Task: estimate the r2SCAN+rVV10 with HSE06 band edges result for ScPt(110)/Sm2O2S(0001), fit 2 (remark: this method failed a lab check: a barrier's change between two metals on one substrate; 4f levels left out).
Answer: electron injection barrier 0.791 eV and hole injection barrier 3.14 eV

Q: What does r2SCAN give for LaRh3B2 (P6/mmm)?
A: The boron 2p occupation number per atom is 2.4 and the band center ε_2p − EF of occupied B states is -4.11 eV.

Q: What does r2SCAN give for TlHCO2 (Pnna)?
A: The spontaneous polarisation is 0.0 μC/cm2.

Task: estimate the HSE06+D3(BJ) result for TaTi3Se6Te2 (P-6m2) (on the lattice of TaMo3Se6Te2).
Answer: calculated electronic band gap 0.0 eV